Simulation summary

crystal	symmetry	theory	result
Sc2PbSnO6	P4/mmm	SevenNet-0 (machine-learned potential)	cell volume V (Z = 1) 137.4 Å³
Na2GeN2	I4/mmm	DFT (LDA)	cell volume V 153.7 Å³; number of formula units Z 2
GaAl2P3	Immm	PET-OMAD-S (machine-learned potential)	cell volume V 192.9 Å³; number of atoms in the cell 12; volume per atom 16.07 Å³
Li3LuAs2	P-3m1	SevenNet-l3i5 (machine-learned potential)	cell volume V (6 atoms) 102.5 Å³